Simulation summary

Task: estimate the DFT-PBEsol result for SiGe in #45.
Answer: cell volume V 308.1 Å³ and number of formula units Z 8

Task: estimate the DFT-PBEsol result for CoNiSi2 in #26.
Answer: cell volume V (8 atoms) 92.73 Å³

Task: estimate the r2SCAN+U result for CuFeO3 in #10.
Answer: cell volume V (Z = 1) 50.55 Å³

Q: What does r2SCAN+D3(BJ) give for Al4Sb3P in #215?
A: The cell volume V is 213.1 Å³ and the number of atoms in the cell is 8.

Task: estimate the DFT-r2SCAN result for Ni3RhSi4 in #6.
Answer: cell volume V (Z = 1) 99.60 Å³

Task: estimate the SevenNet-l3i5 (machine-learned potential) result for Zr2Ta2WRe in #12.
Answer: cell volume V 232.1 Å³ and number of atoms in the cell 12

Task: estimate the DFT-r2SCAN result for VFe11Si4 in #166.
Answer: cell volume V (hexagonal axes, 48 atoms) 531.8 Å³ and volume per atom 11.08 Å³

Q: What does r2SCAN+D4 give for GaAlBr4 in #52?
A: The cell volume V is 756.5 Å³, the number of atoms in the cell is 24 and the volume per atom is 31.52 Å³.

Task: estimate the DFT-HSE06 result for SrBiFeNbO6 in #146.
Answer: cell volume V (hexagonal axes, Z = 3) 399.9 Å³

Q: What does DFT-r2SCAN give for Ba6Mg6AsP5H6 in #157?
A: The cell volume V is 515.5 Å³, the number of atoms in the cell is 24 and the volume per atom is 21.48 Å³.

Task: estimate the DFT-PBE result for HfCoGa5 in #123.
Answer: cell volume V 113.5 Å³, number of formula units Z 1 and volume per atom 16.21 Å³

Q: What does DFT-r2SCAN give for Na2AgSbS4 in P-42m?
A: The cell volume V (Z = 1) is 214.4 Å³ and the volume per atom is 26.80 Å³.

Q: What does DFT-r2SCAN give for La4Ru4SiGe3 in #107?
A: The cell volume V is 529.4 Å³, the number of atoms in the cell is 24 and the volume per atom is 22.06 Å³.

Q: What does DFT-PBE give for ScZrCu2Si4 in #99?
A: The cell volume V is 125.1 Å³ and the number of formula units Z is 1.

Q: What does DFT-r2SCAN give for Ca5Ga6O14 in Cc?
A: The cell volume V is 1258 Å³ and the number of formula units Z is 4.

Q: What does r2SCAN+D4 give for Hf2Bi in I4/mmm?
A: The cell volume V (Z = 4) is 280.6 Å³.

Q: What does DFT-PBEsol give for Ta4NbVN6 in P-6?
A: The cell volume V is 130.6 Å³ and the number of formula units Z is 1.

Task: estimate the DFT-PBEsol result for C7Si in #115.
Answer: cell volume V (Z = 1) 53.57 Å³

Q: What does DFT-r2SCAN give for rock salt ZrN in #225?
A: The cell volume V (Z = 4) is 96.45 Å³.

Task: estimate the DFT-PBEsol result for Mo2GeSi3 in #129.
Answer: cell volume V 163.8 Å³, number of formula units Z 2 and volume per atom 13.65 Å³

Q: What does DFT-r2SCAN give for RbCa2NpO6 in #146?
A: The cell volume V (hexagonal axes, 30 atoms) is 490.5 Å³.

Q: What does DFT-r2SCAN give for NiIrCuAl in F-43m?
A: The cell volume V (16 atoms) is 197.6 Å³.

Task: estimate the DFT-PBEsol result for Sn2SiGe3 in #8.
Answer: cell volume V 311.4 Å³ and number of atoms in the cell 12

Q: What does SevenNet-0 (machine-learned potential) give for TiVO4 in Pmc21?
A: The cell volume V (12 atoms) is 202.9 Å³ and the volume per atom is 16.91 Å³.